Simulation summary

According to MACE-MPA-0 (machine-learned potential), bronze-phase titanium(IV) oxide has a cell volume V of 295.3 Å³ and a number of atoms in the cell of 24.
According to PBEsol, Fe7NiB4 (space group Cmm2, no. 35) has a volume of the unit cell of 206.7 Å³ and a number of formula units Z of 2.